First-principles data

At the HSE06 level, Ba$_{6}$N$_{3}$Br$_{2}$Cl (P$\bar{3}$m1, trigonal) shows a theoretical E$_{gap}$ of 1.91 eV.